First-principles data

formula, space group, method, result
InPbBi, Pnma, r2SCAN+rVV10, "Ep,mid/Ep,max of the three principal plasma energies 0.85; total solar absorptance of a smooth, flat surface 21 %; visible light transmittance of a film 200 nm thick 0.00 %; −ε1/ε2 at 555 nm 1.04; spectral reflectance at 555 nm 78 %; reflectance difference between polarizations at 555 nm 3 points"
Ti5NbC6, C2/m, r2SCAN meta-GGA, "Ep,mid/Ep,max of the three principal plasma energies 0.99; total solar absorptance of a smooth, flat surface 51 %; visible light transmittance of a film 10 nm thick 25 %; −ε1/ε2 at 633 nm 0.00; spectral reflectance at 633 nm 46 %; reflectance difference between polarizations at 633 nm 0 points"
Sc2NbRu3, Cmmm, r2SCAN meta-GGA, "Ep,mid/Ep,max of the three principal plasma energies 0.91; total solar absorptance of a smooth, flat surface 44 %; visible light transmittance of a film 10 nm thick 17 %; −ε1/ε2 at 633 nm 0.00; spectral reflectance at 633 nm 56 %; reflectance difference between polarizations at 633 nm 2 points"
ThBiSb, P4/nmm, r2SCAN meta-GGA, "Ep,mid/Ep,max of the three principal plasma energies 1; total solar absorptance of a smooth, flat surface 46 %; −ε1/ε2 at 1550 nm 0.72; spectral reflectance at 1550 nm 70 %; reflectance difference between polarizations at 1550 nm 31 points"
ordered W0.8Mo0.2, I4/m, r2SCAN meta-GGA, "Ep,mid/Ep,max of the three principal plasma energies 1; total solar absorptance of a smooth, flat surface 38 %; visible light transmittance of a film 200 nm thick 0.00 %; −ε1/ε2 at 555 nm 0.00; spectral reflectance at 555 nm 57 %; reflectance difference between polarizations at 555 nm 0 points"
YGe3, Cmcm, r2SCAN+rVV10, "Ep,mid/Ep,max of the three principal plasma energies 0.95; total solar absorptance of a smooth, flat surface 35 %; visible light transmittance of a film 10 nm thick 25 %; −ε1/ε2 at 633 nm 0.44; spectral reflectance at 633 nm 67 %; reflectance difference between polarizations at 633 nm 23 points"
HfTaPt6, P63/mmc, r2SCAN meta-GGA, "Ep,mid/Ep,max of the three principal plasma energies 1; total solar absorptance of a smooth, flat surface 44 %; visible light transmittance of a film 200 nm thick 0.00 %; −ε1/ε2 at 555 nm 0.00; spectral reflectance at 555 nm 50 %; reflectance difference between polarizations at 555 nm 3 points"
orthorhombic TmBCO, -, r2SCAN meta-GGA, "Ep,mid/Ep,max of the three principal plasma energies 0.56; total solar absorptance of a smooth, flat surface 71 %; visible light transmittance of a film 200 nm thick 1 %; −ε1/ε2 at 555 nm 0.00; spectral reflectance at 555 nm 18 %; reflectance difference between polarizations at 555 nm 12 points"
HfMoTc2, Fm-3m, r2SCAN meta-GGA, "Ep,mid/Ep,max of the three principal plasma energies 1; total solar absorptance of a smooth, flat surface 36 %; visible light transmittance of a film 200 nm thick 0.00 %; −ε1/ε2 at 555 nm 0.05; spectral reflectance at 555 nm 67 %; reflectance difference between polarizations at 555 nm 0 points"